Calculated properties

Compound	Space group	Method	Result
RbK3N4F2	Cm, #8	PET-MAD-S 1.6 (machine-learned potential)	cell volume 381.1 Å³; number of atoms in the cell 20
NaGdAg3Ir3(SO4)8	C2, #5	r2SCAN	volume of the unit cell (96 atoms) 1212 Å³
cubic lanthanum aluminium oxide	Pm-3m, #221	LDA	volume of the conventional unit cell 52.50 Å³; number of atoms in the cell 5
hafnium tantalum nitride (HfTa2N3)	P-3m1, #164	PET-MAD-S 1.6 (machine-learned potential)	cell volume (6 atoms) 65.94 Å³
hafnium titanium nitride (Hf2Ti3N4)	P-3m1, #164	r2SCAN	unit cell volume (9 atoms) 103.1 Å³
Hf2As2S	P-3m1	PBE	volume of the conventional unit cell 121.6 Å³; number of formula units Z 1
SnIF	Pmn21	r2SCAN+rVV10	volume of the unit cell 160.0 Å³; number of atoms in the cell 6
DyCu4Ag intermetallic	F-43m, #216	r2SCAN	volume of the conventional unit cell 353.0 Å³; number of formula units Z 4
barium zirconium nitride (BaZrN2)	R-3m, #166	r2SCAN	volume of the conventional unit cell (hexagonal axes, 12 atoms) 191.0 Å³
Mg3Y2Bi4 intermetallic	P-43m, #215	MACE-MPA-0 (machine-learned potential)	conventional cell volume (9 atoms) 340.6 Å³
MnP-type zirconium monotelluride	Pnma, #62	PBEsol	unit cell volume 188.8 Å³; number of atoms in the cell 8
K4Al4Sn19 intermetallic	I-43m, #217	r2SCAN+rVV10	volume of the conventional unit cell (54 atoms) 1689 Å³
CaC2-type lanthanum carbide	-	rev-vdW-DF2	volume of the unit cell 100.9 Å³; number of atoms in the cell 6
CsAlSe2	C2/c	SevenNet-l3i5 (machine-learned potential)	unit cell volume 595.8 Å³; number of formula units Z 4
SnGeSi4	P-1, #2	PBEsol	cell volume V 269.9 Å³; number of atoms in the cell 12
LiSCN (lithium sulfocyanate)	Pnma, #62	HSE06	unit-cell volume (Z = 4) 246.6 Å³; volume per atom 15.41 Å³
Au2ZnSnS4	I-42m	r2SCAN	volume of the conventional unit cell 361.5 Å³; number of atoms in the cell 16
Li2CuVS4	P-42m	r2SCAN	cell volume V 188.2 Å³; number of formula units Z 1; volume per atom 23.52 Å³
LiNbRhGa	F-43m	HSE06	unit-cell volume 224.6 Å³; number of atoms in the cell 16
NaLaTi2O6 (sodium lanthanum titanate)	P4/mmm, #123	PBEsol	unit cell volume 115.6 Å³; number of atoms in the cell 10
AlTaO4 (aluminum orthotantalate)	Pnc2, #30	r2SCAN	cell volume 121.2 Å³; number of formula units Z 2; volume per atom 10.10 Å³
titanium antimonide (Ti2Sb)	Cmce, #64	PBE	unit cell volume 457.2 Å³; number of formula units Z 8; volume per atom 19.05 Å³
hafnium molybdenum nitride (HfMo2N3)	C2/m, #12	PBE	unit cell volume (Z = 4) 256.5 Å³
V2MoAl intermetallic	Ama2, #40	PET-OMAD-S (machine-learned potential)	unit cell volume 221.7 Å³; number of atoms in the cell 16